monoclinic Ni(VO)<sub>2</sub>(PO<sub>4</sub>)<sub>2</sub> (P2<sub>1</sub>/c) | r²SCAN+U shifted to the HSE06 gap | refractive index at long wavelengths: 1.91 | electronic permittivity: 3.65 | refractive index at 589 nm: 1.96 | birefringence at long wavelengths: 0.215 | birefringence at 589 nm: 0.241 | Abbe number: 26